Simulation summary

crystal & space group & method & real permittivity ε′ at 633 nm & imaginary permittivity ε″ at 633 nm \\
\hline
Y₈AsTe₄Se₃ & #166 & r2SCAN+rVV10 & -2.9 & 6.5 \\